Computed values

Calculations on the HfW2(110) (Fd-3m)/cesium hexachloroplumbate(IV) (110) (Fm-3m) interface with r2SCAN+rVV10 with HSE06 band edges (remark: this method failed a lab check: a barrier's change between two metals on one substrate) yield an n-type Schottky barrier of 0.35 eV and a p-type Schottky barrier of 2.07 eV.

Calculations on Y2Ni3Si in P6_3/mmc with r²SCAN yield a main component V_zz of the EFG tensor at Y of 1.42 ×10²¹ V/m², a quadrupole asymmetry parameter for yttrium of 0.00, a main component V_zz of the EFG tensor at Ni of 1.42 ×10²¹ V/m², a quadrupole asymmetry parameter for nickel of 0.01, a magnitude of the Ni quadrupole coupling constant of 5.55 MHz and a maximum nickel nuclear quadrupole resonance (NQR) frequency of 2.78 MHz.

With r2SCANh, we obtain for Ag16Al15BSe8S24 in P1 a calculated E_gap of 2.94 eV.

With r2SCAN+U, we obtain for Y2NiF8 in C2/m an energy above hull (E_hull) of 49 meV per atom and a D_calc of 4.51 g/cm3.